First-principles data

Q: What does DFT (r2SCAN) give for InY5Zn2 (space group I4/mcm)?
A: The magnetic moment on the indium atom is 0.04 μB.

Task: estimate the DFT (r2SCAN) result for FePd6Au5 (space group Cmmm).
Answer: magnetic moment on the iron atom 3.63 μB

Q: What does r2SCAN+rVV10 give for CrSe4Te (space group P2/m)?
A: The magnetic moment on the chromium atom is 2.73 μB.

Measurements on EuTe (Fm-3m) find an ordered moment of 6.94 μB (NaCl type, for Eu, extrapolated to 0 K).
Task: estimate the r2SCAN+rVV10 result for rock-salt EuTe (space group Fm-3m).
Answer: magnetic moment on the europium atom 6.89 μB and magnetic moment on the tellurium atom -0.07 μB

Q: What does DFT (r2SCAN) give for MnO6TeTl (space group P312)?
A: The magnetic moment on the thallium atom is -0.16 μB and the magnetic moment on the manganese atom is 2.38 μB.

Task: estimate the r2SCAN+rVV10 result for AgMnIn2Te4 (space group Fmm2).
Answer: magnetic moment on the manganese atom 4.33 μB

Q: What does r2SCAN+rVV10 give for Ce2Rb2S6Ti (space group C2/m)?
A: The magnetic moment on the cerium atom is 0.92 μB and the magnetic moment on the titanium atom is 0.14 μB.

Q: What does r2SCAN+rVV10 give for IrF4 (iridium(IV) fluoride) (space group Cmce)?
A: The magnetic moment on the iridium atom is 0.45 μB.

Q: What does DFT (r2SCAN) give for O6Pa2Pu (space group P-3m1)?
A: The magnetic moment on the protactinium atom is 0.39 μB and the magnetic moment on the plutonium atom is 4.43 μB.